Calculated properties

r2SCAN+rVV10 run on monoclinic TaOBrCl2 in #12 finished: distance to the convex hull = 0.0 meV atom⁻¹, cohesive energy per atom = 5.00 eV per atom, theoretical density = 4.89 g/cm³, ΔHf (incl. SOC) = -1.937 eV per atom
r2SCAN run on Ni2GeS3 in Cc finished: E_f = -0.34 eV per atom
r2SCAN run on orthorhombic lithium strontium niobium oxide Li6Sr3Nb2O11 in #51 finished: electron density-of-states effective mass = 2.5 mₑ, NC (300 K) = 1e+20 per cm³, energy difference between the first and second conduction bands = 0.04 eV, valence-band hole effective mass = 3.1 mₑ, mdh* = 4.0 mₑ, effective DOS Nv (T = 300 K) = 2e+20 per cm³
PET-OMat-S (machine-learned potential) run on ZrTi2GeO8 in Cm finished: average volume per atom = 12.3 Å^3/atom